Within r²SCAN+rVV10, K4LiPa3Se8 (space group R-3m) is found to have a formation energy of -1.59 eV/atom.
Within HSE06+SOC, holes in SrCuSb (space group No. 194) is found to have a maximum PF/τ at 300 K with a Seebeck coefficient of at least 100 μV/K in magnitude of 1.9 ×10¹⁰ W/(m K² s), a maximum PF/τ at 600 K with a Seebeck coefficient of at least 100 μV/K in magnitude of 5.1 ×10¹⁰ W/(m K² s) and a maximum PF/τ at 900 K with a Seebeck coefficient of at least 100 μV/K in magnitude of 15 ×10¹⁰ W/(m K² s).
Within r²SCAN with HSE06 band edges, Zn_Si in wurtz-stannite Cu2ZnSiS4 (at the defect's most favorable μ limit) is found to have a formation energy at the VBM for charge state 0 of 2.58 eV, a formation energy at the VBM for charge state -1 of 2.76 eV and a formation energy at the VBM for charge state -2 of 3.36 eV.
Tl3NbF8 (space group No. 186) was studied in r2SCAN meta-GGA, where its volume equals 17.3 Å3/atom.
Zn8S5Te3 (space group No. 156) was studied in Stillinger-Weber (force field), where its min. optical phonon freq. at Γ (imag. as negative) equals 28.78 cm-1.
Within r²SCAN+rVV10, Rb3Pb2CuCl9 (space group No. 164) is found to have a volume of 29.8 Å3/atom.
Within r²SCAN+rVV10, the 121Sb Mössbauer spectrum of La4Sb3N2 (space group C2/m) is found to have a ⟨δ⟩ relative to InSb of 0.30 mm/s.
Within HSE06 hybrid DFT, CaIrO3 (space group No. 182) (pressurized to 6 GPa) is found to have a DOS near EF (about ±0.2 eV) of 0.364 states/eV per atom.
Holes in CdSe2O5 (space group No. 15) was studied in r²SCAN+SOC, where its thermopower at 300 K for a doping level of 1e+18 cm⁻³ equals 707 μV K⁻¹, its thermopower at 300 K for a doping level of 1e+19 cm⁻³ equals 509 μV K⁻¹, its thermopower at 300 K for a doping level of 1e+20 cm⁻³ equals 312 μV K⁻¹ and its thermopower at 300 K for a doping level of 1e+21 cm⁻³ equals 124 μV K⁻¹.
Within r2SCAN meta-GGA, LuHf2ZrN5 (space group No. 36) is found to have a crystallographic density Dx of 10.29 g/cm³, a signed distance to the hull of all other phases (positive above) of -22 meV atom⁻¹ and an energy of cohesion of 7.11 eV/atom.
Within HSE06 hybrid DFT, holes in Pr2Ti2O5S2 (space group No. 139) is found to have a thermopower at 600 K for a doping level of 1e+18 cm⁻³ of 628 μV K⁻¹, a thermopower at 600 K for a doping level of 1e+19 cm⁻³ of 430 μV K⁻¹, a thermopower at 600 K for a doping level of 1e+20 cm⁻³ of 235 μV K⁻¹ and a thermopower at 600 K for a doping level of 1e+21 cm⁻³ of 94 μV K⁻¹.
Within r²SCAN+U, K3Np2O7 (space group No. 2) is found to have an average partial charge on potassium by Bader partitioning of 0.86 e, an average partial charge on neptunium by Bader partitioning of 2.75 e and an average partial charge on oxygen by Bader partitioning of -1.15 e.
BeCu2SiS4 (space group I-4) was studied in HISS, where its calculated VBM–CBM gap equals 3.53 eV.
Within r2SCAN meta-GGA, TlSrAlF6 (space group Imma) is found to have a 6s orbital population per Tl atom (occupied states) of 1.9, a normalized first moment of the occupied Tl 6s projected density of states about the VBM of -1.41 eV, a 6p orbital population per Tl atom (occupied states) of 0.3, a normalized first moment of the occupied Tl 6p projected density of states about the VBM of -2.46 eV, a 3p orbital population per Al atom (occupied states) of 0.5 and a normalized first moment of the occupied Al 3p projected density of states about the VBM of -4.21 eV.
Within r2SCAN meta-GGA, CaCu3Ga2 (space group Cmcm) is found to have a principal component of the electric field gradient at the calcium site of 1.51 ×10²¹ V/m², an EFG asymmetry parameter η at the Ca site of 0.25, an absolute value of the nuclear quadrupole coupling constant of calcium of 1.49 MHz, a maximum calcium nuclear quadrupole resonance (NQR) frequency of 0.317 MHz, a principal component of the electric field gradient at the gallium site of -3.71 ×10²¹ V/m² and an EFG asymmetry parameter η at the Ga site of 0.23.
Within r²SCAN+rVV10, RbNbBr3Cl3 (space group R3m) is found to have a mn* parallel to the (001) plane of 1.8 m_0 and a conduction-band effective mass along c of 1.7 m_0.